DFT results

DFT-r2SCAN gives monoclinic Sr₃As₂S₆ (space group P2₁/c) an electron DOS mass of 1.09 m0, a valence-band DOS effective mass of 3.35 m0, a minimum energy separation to the next conduction band for states near the CBM of 0.18 eV, a m*e along the lightest axis of 0.68 m0, a maximum directional electron effective mass of 2.37 m0 and an abs(Ec↑ − Ec↓) of 0.00 eV.